At the r2SCAN meta-GGA level, In$_{8}$Sn$_{2}$Zn in C2/m shows an unscreened Drude plasma energy of 8.04 eV, a minimum unscreened plasma energy over polarizations of 7.48 eV, a lowest bulk plasmon energy of 11.49 eV, a −ε′/ε″ (633 nm) of 1.9, a solar energy absorption of an opaque layer of 12 % and a visible transmittance T$_{vis}$ at a film thickness of 10 nm of 13 %. According to r2SCAN meta-GGA, AuSc$_{2}$Zn$_{2}$ in I4mm has an unscreened Drude plasma energy of 2.84 eV, a minimum unscreened plasma energy over polarizations of 1.59 eV, a lowest bulk plasmon energy of 12.50 eV, a −ε′/ε″ (633 nm) of 0.15, a solar energy absorption of an opaque layer of 43 % and a visible transmittance T$_{vis}$ at a film thickness of 10 nm of 21 %. According to r2SCAN meta-GGA, AgIn$_{2}$Mg$_{4}$ in Cmmm has an unscreened Drude plasma energy of 6.46 eV, a minimum unscreened plasma energy over polarizations of 5.72 eV, a lowest bulk plasmon energy of 10.98 eV, a −ε′/ε″ (633 nm) of 0.81, a solar energy absorption of an opaque layer of 24 % and a visible transmittance T$_{vis}$ at a film thickness of 10 nm of 18 %. At the r2SCAN meta-GGA level, Ba$_{2}$CuIr$_{3}$Sn$_{4}$ in P-4m2 shows an unscreened Drude plasma energy of 3.68 eV, a minimum unscreened plasma energy over polarizations of 2.06 eV, a lowest bulk plasmon energy of 11.87 eV, a −ε′/ε″ (633 nm) of 0.25, a solar energy absorption of an opaque layer of 40 % and a visible transmittance T$_{vis}$ at a film thickness of 10 nm of 34 %. At the r²SCAN+rVV10 level, ordered YTe$_{0.8}$S$_{0.2}$ in I4/mmm shows an unscreened Drude plasma energy of 3.66 eV, a minimum unscreened plasma energy over polarizations of 0.89 eV, a lowest bulk plasmon energy of 16.24 eV, a −ε′/ε″ (633 nm) of 0.00, a solar energy absorption of an opaque layer of 52 % and a visible transmittance T$_{vis}$ at a film thickness of 10 nm of 59 %. According to r2SCAN meta-GGA, AuIn$_{4}$Sr in Cmcm has an unscreened Drude plasma energy of 4.72 eV, a minimum unscreened plasma energy over polarizations of 4.36 eV, a lowest bulk plasmon energy of 11.20 eV, a −ε′/ε″ (633 nm) of 0.73, a solar energy absorption of an opaque layer of 28 % and a visible transmittance T$_{vis}$ at a film thickness of 10 nm of 20 %. According to r2SCAN meta-GGA, AlGa$_{2}$Hf in I4/mmm has an unscreened Drude plasma energy of 5.28 eV, a minimum unscreened plasma energy over polarizations of 5.12 eV, a lowest bulk plasmon energy of 15.98 eV, a solar energy absorption of an opaque layer of 45 %, a visible transmittance T$_{vis}$ at a film thickness of 10 nm of 16 % and a width of the energy range where the principal components of Re ε differ in sign of 0.00 eV. According to r2SCAN meta-GGA, Ni$_{2}$PuSi$_{2}$ in I4/mmm has an unscreened Drude plasma energy of 3.76 eV, a lowest bulk plasmon energy of 17.45 eV, a −ε′/ε″ (633 nm) of 0.01, a solar energy absorption of an opaque layer of 45 %, a visible transmittance T$_{vis}$ at a film thickness of 10 nm of 38 % and a mean interband ε″ (800–2500 nm) of 35.